First-principles data

Calculations on CdSnS2 (P4/mmm) with PET-OMAD-S (machine-learned potential) yield a lowest optical phonon at the zone centre (negative if imaginary) of 51.93 cm⁻¹.